{"compound": "orthorhombic NaZnSiO3(OH)", "space_group": "P2_12_12_1", "method": "r²SCAN", "highest phonon frequency ω_max [cm⁻¹]": 2924, "highest LO phonon frequency at Γ [cm⁻¹]": 2924, "DOS-weighted average phonon frequency ωav [cm⁻¹]": 561, "first-moment Debye temperature [K]": 1076, "widest phononic band gap [cm⁻¹]": 1569, "ZPE [meV atom⁻¹]": 104.3}
{"compound": "Li3NdPm2Te6", "space_group": "C2/m", "method": "HSE", "remark": "4f levels left out", "theoretical electronic band gap [eV]": 1.3}
{"compound": "tetragonal NaLa4S5", "space_group": "I4/m", "system": "temperature: 300", "method": "Boltzmann equation in PBEsol", "remark": "without scattering by electrons; metallic, and in good metals electrons carry most of the heat; the lattice part leaves out scattering by electrons, so may be too high", "directionally averaged lattice thermal conductivity κl at room temperature from the phonon BTE with PBEsol force constants [W/(m·K)]": 16.54, "phonon thermal conductivity κph in the direction where it is lowest, from the Boltzmann equation with the PBEsol functional at room temperature [W/(m·K)]": 13.45, "κL,max/κL,min at room temperature from the PBEsol phonon BTE": 1.69}
{"compound": "LaCu3Te3", "space_group": "R-3", "method": "r²SCAN+rVV10", "theoretical smallest valence-to-conduction band separation at the same k-point [eV]": 1.31, "theoretical Eg (with SOC) [eV]": 0.67}
{"compound": "monoclinic Ba6BiP3", "space_group": "P2_1/m", "system": "hole carriers", "method": "r²SCAN with spin–orbit coupling", "remark": "The undoped crystal's own electrons and holes change the coefficient by 10 μV/K or more up to 10¹⁸ per cm³ at 600 K and up to 10¹⁹ at 900 K, and the second set's often at heavier doping and lower temperature too. Those values hang on the gap, and on giving electrons and holes the same relaxation time. r2SCAN usually makes a gap too narrow. HSE06 gives these bands a gap of 0.78 eV", "300 K Seebeck coefficient when doped to 1e+18 carriers per cubic centimeter [uV/K]": 490, "300 K Seebeck coefficient when doped to 1e+19 carriers per cubic centimeter [uV/K]": 295, "300 K Seebeck coefficient when doped to 1e+20 carriers per cubic centimeter [uV/K]": 121}
{"compound": "triclinic Y17Bi6AlO36", "space_group": "P1", "method": "r²SCANh", "remark": "with spin-orbit coupling", "E_compound − E_competing phases [meV atom⁻¹]": 132}
{"compound": "cubanite (CuFe2S3)", "space_group": "Pnma", "method": "r²SCAN+D4", "G (polycrystalline average) [GPa]": 25.2, "isotropic modulus of elasticity E [GPa]": 67.6, "ν (polycrystalline)": 0.344, "C11 [GPa]": 116, "C12 [GPa]": 48.5, "C13 [GPa]": 50.4}
{"compound": "orthorhombic NaGd2CuS4", "space_group": "Cmcm", "method": "r²SCAN", "E_hull [meV atom⁻¹]": 9, "crystal binding energy relative to isolated atoms [eV atom⁻¹]": 4.94, "mass density [g/cm^3]": 4.95}
{"compound": "tetragonal B5N4As", "space_group": "I-4", "method": "r²SCAN", "volume [Å^3/atom]": 7}
{"compound": "rhombohedral ordered Sc0.625Ga0.375N", "space_group": "R-3m", "system": "on the lattice of Sc5Al3N8", "method": "HSE", "theoretical electronic band gap [eV]": 1.9}
{"compound": "trigonal IrSF", "space_group": "P3m1", "method": "r²SCAN+D3(BJ)", "remark": "doubtful", "average electron effective mass [m₀]": 1.28}
{"compound": "tetragonal Ba2Bi2O5", "space_group": "P4/mmm", "method": "r²SCAN", "average Bader charge of Ba [e]": 1.58, "average Bader charge of Bi [e]": 1.79, "average Bader charge of O [e]": -1.35}
{"compound": "KMnBr4", "space_group": "P-1", "method": "r²SCAN+U+rVV10", "maximum sphere-projected spin moment [μB]": 3.99}
{"compound": "PuP2O6F2", "space_group": "C2/m", "method": "r²SCAN+rVV10 shifted to the HSE06 gap", "direct absorption onset at α = 1 μm⁻¹ [eV]": 3.46, "theoretical E_onset − Eg [eV]": 0.47, "direct absorption onset at α = 10 μm⁻¹ [eV]": 4.71, "absorption coefficient at 589 nm from direct transitions [per μm]": 0.00, "limiting efficiency of a 0.5-micrometre-thick solar cell based on the direct absorption spectrum [%]": 1.2}
{"compound": "monoclinic ZrTi3Si3Ge", "space_group": "Pm", "method": "PET-MAD-S 1.6 (machine-learned potential)", "bulk elastic modulus [GPa]": 132}
{"compound": "tetragonal Ti6FeZn", "space_group": "I4/mmm", "method": "r²SCAN", "avg. spin mag. moment per Fe integration sphere [μB]": 1.72}
{"compound": "LuGaB2O6", "space_group": "R-3", "method": "r²SCAN", "theoretical minimum direct energy gap [eV]": 5.831}
{"compound": "tetragonal Mg2Rh5GaP2", "space_group": "P4/mbm", "method": "r²SCAN", "Rh–P nearest-neighbor distance [Å]": 2.30, "Mg–P nearest-neighbor distance [Å]": 2.61, "Rh–Ga nearest-neighbor distance [Å]": 2.65}
{"compound": "monoclinic Be(BH4)2", "space_group": "C2/c", "method": "r²SCAN+rVV10 shifted to the HSE06 gap", "static refractive index n(0)": 1.63, "ε∞": 2.67, "RI at 589 nm": 1.65, "static electronic birefringence": 0.089, "Δn(589 nm)": 0.095, "Abbe coefficient": 49}
{"compound": "hexagonal SrZnSi", "space_group": "P-6m2", "method": "r²SCAN", "volume [Å^3/atom]": 24}
{"compound": "cubic Nb4Ni2N", "space_group": "Fd-3m", "method": "r²SCAN", "average Bader charge of Nb [e]": 0.91, "average Bader charge of Ni [e]": -0.93, "average Bader charge of N [e]": -1.81}
{"compound": "cubic Rb4LiCd3F12", "space_group": "Im-3m", "method": "r²SCAN", "(Vxx − Vyy)/Vzz at the Cd site": 0.00}
{"compound": "V3Mo8", "space_group": "C2/m", "method": "r²SCAN", "C_abs/V of a small sphere in water (400–700 nm) [μm²/μm³]": 9.9, "C_abs/V of a small sphere in water (700–1350 nm) [μm²/μm³]": 3.7}
{"compound": "monoclinic ZnCd5Se3Te3", "space_group": "Pm", "method": "r²SCAN-L", "volume [Å^3/atom]": 31}